First-principles data

anatase titanium dioxide by r²SCAN -> Fröhlich coupling α of the electrons 1.51, binding of the electrons' large polaron 148.7 meV, mass of the electrons' large polaron 0.930 mₑ, Fröhlich coupling α of the holes 2.34, binding of the holes' large polaron 235.8 meV, mass of the holes' large polaron 2.842 mₑ